Compound  Symmetry  Method  Remark  Result
MgCuZn2  I4/mmm, tetragonal  HSE12  -  volume of the unit cell (8 atoms) 120.4 Å³; volume per atom 15.05 Å³
In2AlP2Sb  P3m1, trigonal  PBEsol  -  unit cell volume (Z = 1) 158.7 Å³
Y3Zr7Si8  P-62m  r2SCAN  -  cell volume (Z = 1) 356.0 Å³
KPbAcO3  P2_1/m, monoclinic  r2SCAN+rVV10  -  conventional cell volume (Z = 2) 239.8 Å³; volume per atom 19.98 Å³
Mg2CdZnSe4  R3m, rhombohedral  PBEsol+D3(BJ)  -  cell volume V (hexagonal axes, 24 atoms) 597.2 Å³; volume per atom 24.89 Å³
Rb2Zn3AcF12  R-3m, rhombohedral  r2SCAN  -  volume of the unit cell (hexagonal axes) 828.4 Å³; number of formula units Z 3; volume per atom 15.34 Å³
Mg4LaAg  P4/mmm, tetragonal  PBEsol  -  unit cell volume (6 atoms) 137.7 Å³; volume per atom 22.95 Å³
SrCuIO6  P2/m, monoclinic  r2SCAN  -  cell volume V 247.9 Å³; number of atoms in the cell 18
D022 Mn3Ge  -  N12  not the ground state  cell volume V (8 atoms) 91.88 Å³
Ge3HfO8  Immm, orthorhombic  PBEsol  -  cell volume V 245.5 Å³; number of atoms in the cell 24
BaAg2  P6/mmm, hexagonal  MACE-MPA-0 (machine-learned potential)  -  unit-cell volume 92.58 Å³; number of formula units Z 1
Cs2ZnCl2F3  Cmmm  SevenNet-l3i5 (machine-learned potential)  -  volume of the unit cell 392.7 Å³; number of atoms in the cell 16
Ti3Sb  Pm-3n  PBEsol  -  cell volume V 136.7 Å³; number of atoms in the cell 8; volume per atom 17.09 Å³
GdPr2Ni9  R-3m  PBE+U  -  unit cell volume (hexagonal axes, 36 atoms) 540.7 Å³; volume per atom 15.02 Å³
Si3As4  P-43m, cubic  LDA  -  unit cell volume 149.0 Å³; number of atoms in the cell 7; volume per atom 21.28 Å³
Co2PdNi  P-6m2  r2SCAN  -  unit cell volume 47.63 Å³; number of atoms in the cell 4
SrS6  C2/c, monoclinic  r2SCAN  doubtful  unit cell volume (Z = 4) 754.9 Å³
SrCaGe  Pnma, orthorhombic  vdW-DF-C09  -  conventional cell volume (12 atoms) 356.2 Å³
SiSn  Imm2, orthorhombic  PBE  -  volume of the conventional unit cell 333.3 Å³; number of formula units Z 6; volume per atom 27.78 Å³
Sc3RuGe3  C2/m, monoclinic  r2SCAN  -  unit-cell volume (Z = 4) 514.1 Å³
CrWMoO9  P2/m  PBEsol  -  volume of the conventional unit cell (Z = 1) 170.5 Å³
NiRh4IrGa2  P4/mmm, tetragonal  r2SCAN  -  conventional cell volume (8 atoms) 107.5 Å³; volume per atom 13.44 Å³
U4Pd7Ga6  Im-3m, cubic  PBE  -  volume of the conventional unit cell 642.6 Å³; number of formula units Z 2
Zn4Fe4CO  Pmmm, orthorhombic  PBEsol  -  unit-cell volume (Z = 1) 121.1 Å³; volume per atom 12.11 Å³
La2MnGe3  Pmm2, orthorhombic  r2SCAN  -  conventional cell volume 142.3 Å³; number of formula units Z 1
BaCeTiN3  P2_1/c, monoclinic  r2SCAN  -  conventional cell volume 418.3 Å³; number of atoms in the cell 24
LiCuVF7  C2  r2SCAN+U  -  unit-cell volume 449.2 Å³; number of atoms in the cell 40
ScS  P-6m2  SOGGA  -  conventional cell volume 34.61 Å³; number of atoms in the cell 2
ReOs  Pmma  r2SCAN  -  unit cell volume (Z = 2) 57.24 Å³; volume per atom 14.31 Å³
Mn2CrSbO6  P2_1/c, monoclinic  r2SCAN+U  -  volume of the unit cell 212.8 Å³; number of atoms in the cell 20
Ir7Al  P4/mmm, tetragonal  r2SCAN  -  cell volume 113.1 Å³; number of atoms in the cell 8
Zn8Ga15Ge8SbN32  I-4, tetragonal  r2SCANh  -  cell volume 1468 Å³; number of formula units Z 2; volume per atom 11.47 Å³